Calculations on rhombohedral InF3 (indium fluoride) (space group R-3c) with vdW-DF-cx yield a volume of the conventional unit cell (hexagonal axes) of 353.3 Å³ and a number of formula units Z of 6.
With DFT-PBEsol, we obtain for tetragonal ZnCu6Ni (space group P4/mmm) a volume of the conventional unit cell (8 atoms) of 91.38 Å³.
Calculations on chromite (FeCr2O4) with r²SCAN+U, at 300 K with vibrations yield a volume of the conventional unit cell (56 atoms) of 597.5 Å³.
Calculations on trigonal Ga2RhV (space group P-3m1) with DFT-r2SCAN yield a volume of the conventional unit cell (Z = 2) of 119.7 Å³.
With DFT (LDA), we obtain for trigonal Al2NP (space group P3m1) a volume of the conventional unit cell of 58.62 Å³, a number of atoms in the cell of 4 and a volume per atom of 14.65 Å³.
Calculations on NaAlH4 (space group I41/a) with DFT-r2SCAN yield a volume of the conventional unit cell of 271.2 Å³ and a number of formula units Z of 4.
With DFT-PBE, we obtain for tetragonal Zn2SSe (space group P-4m2) a volume of the conventional unit cell of 87.37 Å³ and a number of formula units Z of 1.
Calculations on rhombohedral Zn12Ni5Sr2 (space group R-3m) with DFT-r2SCAN yield a volume of the conventional unit cell (hexagonal axes, 57 atoms) of 868.7 Å³.
Calculations on monoclinic SnGeC3Si (space group Cm) with SevenNet-0 (machine-learned potential) yield a volume of the conventional unit cell (Z = 2) of 153.9 Å³ and a volume per atom of 12.83 Å³.
Calculations on orthorhombic TiMg2Ca2SiO8 (space group Pmn2_1) with r²SCANh yield a volume of the conventional unit cell of 351.7 Å³ and a number of atoms in the cell of 28.
Calculations on Mg2VO3 (space group Immm) with DFT-r2SCAN yield a volume of the conventional unit cell of 113.7 Å³ and a number of formula units Z of 2.
With DFT-r2SCAN, we obtain for cubic Sn6PrLa (space group Fm-3m) a volume of the conventional unit cell (32 atoms) of 879.0 Å³.
With DFT-PBEsol, we obtain for L12 NiFe3 a volume of the conventional unit cell (4 atoms) of 42.04 Å³.
Calculations on orthorhombic AuKSe (space group Pnma) with r²SCAN+SOC yield a volume of the conventional unit cell of 391.4 Å³ and a number of atoms in the cell of 12.
With DFT-r2SCAN, we obtain for B1 indium nitride a volume of the conventional unit cell (Z = 4) of 101.3 Å³.
With PET-OMAD-S (machine-learned potential), we obtain for MgCdSSe (space group Pmm2) a volume of the conventional unit cell of 101.2 Å³, a number of formula units Z of 1 and a volume per atom of 25.29 Å³.
Calculations on InCu3O2 (space group R-3m) with DFT-PBEsol yield a volume of the conventional unit cell (hexagonal axes, 18 atoms) of 276.5 Å³.
With DFT-PBE, we obtain for trigonal SiSn (space group P-3m1) a volume of the conventional unit cell (4 atoms) of 110.3 Å³ and a volume per atom of 27.58 Å³.
With r²SCAN+U+rVV10, we obtain for C12H18MnO14S2 (space group P-1) a volume of the conventional unit cell of 452.1 Å³ and a number of formula units Z of 1.
With DFT-PBEsol, we obtain for wurtzite GaP (space group P63mc) a volume of the conventional unit cell of 80.32 Å³, a number of formula units Z of 2 and a volume per atom of 20.08 Å³.
Calculations on rhombohedral Mg2Pb3S4Se (space group R3m) with DFT-PBE yield a volume of the conventional unit cell (hexagonal axes) of 717.0 Å³ and a number of formula units Z of 3.
Calculations on LaCoP4 (space group Pbam) with DFT-PBE yield a volume of the conventional unit cell of 431.8 Å³, a number of formula units Z of 4 and a volume per atom of 17.99 Å³.
Calculations on Y4ScAlO9 (space group P21/c) with DFT-r2SCAN yield a volume of the conventional unit cell (60 atoms) of 848.4 Å³ and a volume per atom of 14.14 Å³.
With DFT-HSE06, we obtain for SrV4O10 (space group P-1) a volume of the conventional unit cell of 385.5 Å³ and a number of atoms in the cell of 30.